First-principles data

r2SCAN+rVV10 gives a (0001)-oriented surface of NiNb4S8 (P63/mmc) a specific surface energy of 0.65 J/m2.
DFT-r2SCAN predicts that InGeTe (R-3m) has a net magnetic moment μ of 0.00 μB/atom.
r2SCAN+rVV10 gives a tetragonal TiGa3(112)/orthorhombic Ca2Ga2O5(010) stack (remark: this method failed a lab check: work of separation) an interfacial work of separation of 1.59 J/m2.
r2SCAN+rVV10 gives Rb2RuCl5F (I4mm) a net magnetic moment μ of 0.00 μB/atom.
DFT-r2SCAN predicts that CuGa4 (Cmmm) has an ω_p of 8.18 eV, an rms electron group velocity at E_F of 11.3 ×10⁵ m/s, a product of electrical resistivity ρ and carrier mean free path λ of 8.61 ×10⁻¹⁶ Ω m², a smallest principal plasma frequency of 7.87 eV, a Drude plasma energy (maximum over directions) of 8.43 eV and a resistivity–mean free path product along the best axis of 8.16 ×10⁻¹⁶ Ω m².
PET-OMat-S (machine-learned potential) gives a (010)-oriented surface of MnB4 (Pnnm) (t_film = 10.7 Å) a specific surface energy of 3.71 J/m2.
rVV10 gives WPtSe2Te2 (P-3m1) a ΔE_f of -0.06 eV per atom.
r2SCAN+rVV10 gives Sr4AsSe2Cl (I4/mmm) a hole effective mass in the ab plane of 0.52 mₑ and a m_h* (∥ c) of 1.1 mₑ.